First-principles data

| Crystal | Space group | lab value | Theory | Remark | ΔHf [eV per atom] |
|---|---|---|---|---|---|
| ScCrMn intermetallic | I2_12_12_1, no. 24 | - | DFT-r2SCAN | - | -0.02 |
| magnesium phosphide MgP2 | P2_1/c, no. 14 | - | DFT-r2SCAN | - | -0.48 |
| Hf3Pd2NiGaAl2 | Amm2, no. 38 | - | DFT-PBEsol | - | -0.72 |
| scandium platinum silicide ScPt2Si2 | P4/nmm, no. 129 | - | DFT-r2SCAN | - | -1.02 |
| MgZn5 | P-62m | - | PET-OMat-S (machine-learned potential) | - | -0.04 |
| strontium copper ruthenium oxide Sr10CuRu4O20 | I4/m, no. 87 | - | DFT-r2SCAN | - | -2.34 |
| calcium indium plutonium chloride CaInPuCl6 | P-31c, no. 163 | - | r2SCAN+U | - | -2.19 |
| CaFeSb2O6 | R3, no. 146 | - | OFR2 | doubtful: it includes the strain energy of another functional's geometry | -1.61 |
| scheelite-type KReO4 | - | formation enthalpy = -1097 kJ/mol (298 K) | DFT-r2SCAN | - | -2.05 |
| europium indium nitride EuInN | P4/nmm, no. 129 | - | DFT-r2SCAN | - | -0.78 |
| Ta2CrPt9 | P4/mmm | - | DFT-r2SCAN | - | -0.62 |
| barium copper germanide Ba4Cu3Ge20 | Pm-3n, no. 223 | - | SCAN | - | -0.34 |
| Ti4TaNi5Sn5 intermetallic | R3m, no. 160 | - | DFT-r2SCAN | - | -0.50 |
| In2HfI4Cl2 | C2/m, no. 12 | - | r2SCAN+rVV10 | - | -1.10 |
| LaMg2In3 intermetallic | P6_3/mmc, no. 194 | - | DFT-r2SCAN | - | -0.36 |
| In3Al2As2NP2 | Cm, no. 8 | - | optB86b-vdW | doubtful: it includes the strain energy of another functional's geometry | -0.34 |
| CdGa4As4S | R3m, no. 160 | - | HSE06+D3 | - | -0.48 |
| copper zinc aluminum sulfide CuZn2AlS4 | I-42m, no. 121 | - | PET-MAD-S 1.6 (machine-learned potential) | - | -1.01 |
| Ti2RuAl3 intermetallic | P6_3/mmc, no. 194 | - | DFT-r2SCAN | - | -0.55 |
| LaTaSbO6 | P312 | - | DFT-PBEsol | - | -2.58 |
| Ta4V2Ga3C3 | C2/c | - | DFT-r2SCAN | - | -0.57 |
| LaIr2GaSn intermetallic | P4/nmm, no. 129 | - | DFT-r2SCAN | - | -0.72 |
| CaNiGe | P4/nmm | - | DFT-r2SCAN | - | -0.57 |
| manganese iron tin carbide MnFe2SnC | C2/m, no. 12 | - | DFT-r2SCAN | - | 0.06 |